| compound | space group | theory | result |
|---|---|---|---|
| Sr4PdIn3 | Pmm2 | DFT-r2SCAN | nearest neighbours (Pd–In) 2.76 Å; nearest neighbours (In–In) 3.01 Å; nearest neighbours (Sr–Pd) 3.23 Å; nearest neighbours (Sr–In) 3.33 Å |
| Cu4(PO4)3 | P-1 | DFT-r2SCAN | nearest neighbours (P–O) 1.51 Å; nearest neighbours (Cu–O) 1.82 Å |